Simulation summary

Crystal; Space group; Functional; Refractive index at 589 nm (along b); Refractive index at 589 nm (at 33° from c); Refractive index at 589 nm (at 23° from a)
HgRbBrF2; P2_1/m, no. 11; r²SCAN+rVV10 shifted to the HSE06 gap; 1.67; 1.69; 1.88